Calculated properties

| formula | space group | functional | theoretical direct gap E$_g$^dir [eV] |
|---|---|---|---|
| Pb$_2$GaTaO$_6$ | Fm$\bar{3}$m | HSE06 | 3.81 |